We ran r2SCAN+rVV10 on Bi2Te3 in C2/m and found that its tellurium 5p band centre (filled states only, valence band top at zero) is -2.00 eV.
We ran r2SCAN+rVV10 on InHgSeCl in P3m1 and found that its selenium 4p band centre (filled states only, valence band top at zero) is -3.15 eV, its number of electrons in occupied 3p states per Cl atom is 5.4 and its chlorine 3p band centre (filled states only, valence band top at zero) is -2.74 eV.
We ran r2SCAN+rVV10 on Tl2NdSmSe4 in P2/m and found that its selenium 4p band centre (filled states only, valence band top at zero) is -2.54 eV.
When Al4CdAs4Se in R3m is calculated with r2SCAN meta-GGA, the arsenic 4p band centre (filled states only, valence band top at zero) is -2.40 eV, the number of electrons in occupied 4p states per Se atom is 5.0 and the selenium 4p band centre (filled states only, valence band top at zero) is -2.62 eV.
We ran r2SCAN+rVV10 on PuAgBaS3 in Cmcm and found that its plutonium 5f band centre (filled states only, valence band top at zero) is -0.88 eV, its number of electrons in occupied 3p states per S atom is 4.9 and its sulfur 3p band centre (filled states only, valence band top at zero) is -3.27 eV.
When LaPoI in Pmmn is calculated with r2SCAN+rVV10, the iodine 5p band centre (filled states only, valence band top at zero) is -2.07 eV.
When Tl3CsCl4 in Cmmm is calculated with r2SCAN+rVV10, the chlorine 3p band centre (filled states only, valence band top at zero) is -1.82 eV.
When CeBaLiTe3 in Cmcm is calculated with r2SCAN+rVV10, the tellurium 5s band centre (filled states only, valence band top at zero) is -10.57 eV, the number of electrons in occupied 5p states per Te atom is 4.9 and the tellurium 5p band centre (filled states only, valence band top at zero) is -2.20 eV.
We ran r2SCAN meta-GGA on CuGdS2 in P21/c and found that its sulfur 3p band centre (filled states only, valence band top at zero) is -3.33 eV.
When UHSBr in R3m is calculated with r2SCAN+rVV10, the sulfur 3p band centre (filled states only, valence band top at zero) is -2.40 eV, the number of electrons in occupied 4p states per Br atom is 5.1 and the bromine 4p band centre (filled states only, valence band top at zero) is -3.79 eV.
We ran r2SCAN+rVV10 on C12H16NiS8 in P1 and found that its sulfur 3p band centre (filled states only, valence band top at zero) is -3.85 eV.
When FeAgTlCl5 in C2/c is calculated with r2SCAN+U+rVV10, the iron 3d band centre (filled states only, valence band top at zero) is -6.68 eV, the number of electrons in occupied 3p states per Cl atom is 5.5 and the chlorine 3p band centre (filled states only, valence band top at zero) is -3.10 eV.
We ran r2SCAN+rVV10 on K2CuNbS4 in Fddd and found that its sulfur 3p band centre (filled states only, valence band top at zero) is -2.38 eV.
We ran r2SCAN+U+rVV10 on NpCu2Cl6 in P21/c and found that its chlorine 3p band centre (filled states only, valence band top at zero) is -3.08 eV.
When Lu2Cs3Cl9 in R-3c is calculated with r2SCAN+rVV10, the chlorine 3p band centre (filled states only, valence band top at zero) is -1.10 eV.
When PuRb2I4Br2 in C2/m is calculated with r2SCAN+U, the iodine 5p band centre (filled states only, valence band top at zero) is -1.16 eV, the number of electrons in occupied 4p states per Br atom is 5.4 and the bromine 4p band centre (filled states only, valence band top at zero) is -1.78 eV.
We ran r2SCAN+rVV10 on TaBaCsS4 in P21/m and found that its sulfur 3p band centre (filled states only, valence band top at zero) is -1.49 eV.
We ran r2SCAN meta-GGA on BiMgS2Cl in C2/m and found that its chlorine 3p band centre (filled states only, valence band top at zero) is -2.36 eV.
When GaAgCl5 in C2/c is calculated with r2SCAN+rVV10, the chlorine 3p band centre (filled states only, valence band top at zero) is -2.14 eV.
When BaSnCl6 in Cc is calculated with r2SCAN+rVV10, the chlorine 3p band centre (filled states only, valence band top at zero) is -1.33 eV.
We ran r2SCAN+U on SrAgPuCl6 in P-31c and found that its chlorine 3p band centre (filled states only, valence band top at zero) is -2.81 eV.
When NpH2Br8 in C2/m is calculated with r2SCAN+rVV10, the bromine 4p band centre (filled states only, valence band top at zero) is -1.40 eV.
When PuHBrCl in R3m is calculated with r2SCAN+rVV10, the bromine 4p band centre (filled states only, valence band top at zero) is -3.43 eV, the number of electrons in occupied 3p states per Cl atom is 5.3 and the chlorine 3p band centre (filled states only, valence band top at zero) is -4.38 eV.
We ran r2SCAN meta-GGA on Ce8CoS17 in C2/m and found that its sulfur 3p band centre (filled states only, valence band top at zero) is -2.69 eV.
When CsSbSe2 in P21/c is calculated with r2SCAN+rVV10, the selenium 4p band centre (filled states only, valence band top at zero) is -1.85 eV.
We ran r2SCAN+rVV10 on Bi2Rb3Br3Cl6 in P321 and found that its bromine 4p band centre (filled states only, valence band top at zero) is -1.74 eV, its number of electrons in occupied 3p states per Cl atom is 5.5 and its chlorine 3p band centre (filled states only, valence band top at zero) is -2.00 eV.
When Ni2P2Se3S3 in P1 is calculated with r2SCAN+rVV10, the sulfur 3p band centre (filled states only, valence band top at zero) is -3.41 eV.
When HfPdBaSe3 in Cmcm is calculated with r2SCAN meta-GGA, the selenium 4p band centre (filled states only, valence band top at zero) is -3.97 eV.
We ran r2SCAN+U+rVV10 on MnCeNa2Cl8 in P2/m and found that its chlorine 3p band centre (filled states only, valence band top at zero) is -2.26 eV.
When CaAg2SnSe4 in I222 is calculated with r2SCAN+rVV10, the selenium 4p band centre (filled states only, valence band top at zero) is -3.58 eV.
When PuBa2S6 in P42/nmc is calculated with r2SCAN+rVV10, the sulfur 3p band centre (filled states only, valence band top at zero) is -2.44 eV.
We ran r2SCAN+rVV10 on ThCs2IBr5 in I4mm and found that its iodine 5p band centre (filled states only, valence band top at zero) is -0.76 eV, its number of electrons in occupied 4p states per Br atom is 5.4 and its bromine 4p band centre (filled states only, valence band top at zero) is -1.52 eV.